Simulation summary

- monoclinic Y9Pt13 (C2/m): r2SCAN average volume of yttrium atoms by Bader partitioning 14.3 Å³, average volume of platinum atoms by Bader partitioning 24.4 Å³